Computed values

Compound	Space group	Theory	R(450 nm) [%]	R(550 nm) [%]	R(633 nm) [%]	R(650 nm) [%]
Y8AsP3Te4	R-3m	r2SCAN+rVV10	29	27	25	25
ordered Ga0.5Al0.5	C2/m, no. 12	DFT (r2SCAN)	93	94	94	94